Computed values

When CaTl2 [P63/mmc, No. 194] is calculated with r2SCAN+rVV10, the unit cell volume is 169.2 Å³ and the number of formula units Z is 2.